monoclinic HgMn3STe3 [C2] by TASK => magnetic moment per formula unit 0.00 μB
trigonal SmCuZnAs2 [P3m1] by DFT (r2SCAN) (remark: 4f moments left out) => total magnetic moment 0.00 μB per formula unit